Calculated properties

Q: What does r²SCAN give for ScCu4In (space group No. 216)?
A: The position of the reflectivity dip is 410 nm and the minimum reflectance of the dip is 51 %.

Q: What does r²SCAN give for MgAl8 (space group I4/mmm)?
A: The position of the reflectivity dip is 720 nm and the minimum reflectance of the dip is 81 %.

Task: estimate the r²SCAN result for LaRuSn3 (space group No. 107).
Answer: position of the reflectivity dip 420 nm and minimum reflectance of the dip 45 %

Task: estimate the r²SCAN result for ReGa4 (space group No. 229).
Answer: position of the reflectivity dip 400 nm and minimum reflectance of the dip 40 %

Q: What does r²SCAN give for TaRhP (space group No. 189)?
A: The position of the reflectivity dip is 420 nm and the minimum reflectance of the dip is 44 %.

Q: What does r²SCAN give for Y6PN2S2 (space group C2/m)?
A: The position of the reflectivity dip is 480 nm and the minimum reflectance of the dip is 21 %.

Q: What does r²SCAN give for Li5Tl2 (space group No. 166)?
A: The position of the reflectivity dip is 440 nm and the minimum reflectance of the dip is 32 %.

Q: What does r²SCAN give for SrPtSnGe2 (space group I4mm)?
A: The position of the reflectivity dip is 460 nm and the minimum reflectance of the dip is 49 %.